Computed values

compound, space group, case, functional, remark, result
BiNO4, Aem2, "sheet, 1 layer", MACE-MPA-0+D3(BJ) (machine-learned potential), -, cleavage energy 0.05 J/m2
MgVN2, #13, -, r²SCAN, -, bulk modulus 194 GPa
Au3Ga2Bi, #59, -, HSE06, -, computed band gap 0.00 eV
tetragonal LaNbO4, -, titanium atom occupying a niobium lattice site, r²SCAN with HSE06 band edges, further charges may be stable, transition level above valence band (+2/+1) 0.73 eV; transition level below conduction band (+2/+1) 5.05 eV
P63/mmc CuAlO2(11-20) on Pca21 HfO2(210), -, -, r²SCAN+rVV10, -, work of separation 2.14 J/m²; shortest distance across 1.75 Å; interface dipole -0.35 eV
ZnGa2Te3Se, #1, -, HSE06, -, computed band gap 1.82 eV
Ga2AlPAs2, P3m1, "neutral As vacancy (site 3 of 4), 48-atom cell, from the pure elements", r²SCAN+rVV10, doubtful: it includes the strain energy of another functional's geometry, defect formation energy 4.34 eV
C10H16O2, #9, -, r²SCAN+rVV10, -, volume 7.5 Å³/atom
LuHCl2, #194, -, r²SCAN+rVV10 shifted to the HSE06 gap, -, onset of direct absorption at 1 per μm 5.56 eV; computed onset above band gap 0.16 eV; onset of direct absorption at 10 per μm 5.70 eV; direct absorption at 589 nm 0.00 per μm; efficiency of an ideal solar cell 0.5 μm thick by direct absorption 0.0 %
YIr2(110) (Fd-3m)/LaRhO3(100) (Pnma), -, -, r²SCAN+rVV10, this method failed a lab check: work of separation, work of separation 3.45 J/m²
M'-YTaO4, -, lead atom occupying an yttrium lattice site, "the study of a defect (r²SCAN, against HSE06's band edges)", -, "defect's formation energy in mid-gap, under the growth that favours it 0.89 eV"
hexagonal perovskite Ba3NiIr2O9, -, -, r²SCAN, -, shear modulus 42 GPa; Young's modulus 113 GPa